First-principles data

Task: estimate the r²SCAN result for Sc2BeC2 (space group I4/mmm).
Answer: crystallographic density D_x 3.22 g cm⁻³, cohesive energy E_c 5.92 eV/atom and density of states at the Fermi energy 0.301 per eV per atom